When monoclinic KNaTl2I4 (P2/m, #10) is calculated with r2SCAN+rVV10, the computed direct band gap with SOC is 2.80 eV.
When a nanosheet of Sn2HfS6 (same cell size and shape as Sn2PtS6) is calculated with HSE06 hybrid DFT, the computed energy band gap is 2.00 eV.
We ran r2SCAN meta-GGA on Ba3YAl2O8 (P2/c) and found that its V_zz(Y) is -5.97 ×10²¹ V/m², its asymmetry parameter η of the Y EFG tensor is 0.56, its V_zz(Al) is -0.48 ×10²¹ V/m², its asymmetry parameter η of the Al EFG tensor is 0.57, its magnitude of the Al quadrupole coupling constant is 1.71 MHz and its highest zero-field quadrupole resonance frequency of the Al nuclei is 0.485 MHz.
We ran GFN1-xTB (tight binding) on InGa3N4 (R3m) (+0.75% shear strain between [1-100] and [11-20]) (remark: without LO-TO splitting) and found that its maximum zone-center phonon frequency (no LO-TO splitting) is 510 cm-1.
When monoclinic Ca4HgCl8 (C2/m, #12) is calculated with r2SCAN+rVV10, the V/N is 29.2 Å³/atom.
We ran r2SCAN meta-GGA on orthorhombic HfZrPd2 (Pmmm, #47) and found that its DOS near E_F (about ±0.2 eV) is 0.778 states/eV per atom, its avg. Fermi velocity v_F is 4.430 10⁵ m/s and its direction-averaged ρλ is 9.447 10⁻¹⁶ Ω m².
When CoRhCuGe (F-43m) is calculated with r2SCAN + SOC, the Co orbital moment for magnetization along [1 −1 1] is 0.049 μB, the Rh orbital moment for magnetization along [1 −1 1] is -0.011 μB, the Co orbital moment for magnetization along [110] is 0.046 μB and the Rh orbital moment for magnetization along [110] is 0.007 μB.
When tetragonal Ba2SrAg (P4mm, #99) is calculated with r2SCAN meta-GGA, the E_coh is 2.29 eV per atom and the crystallographic density D_x is 4.21 g/cm^3.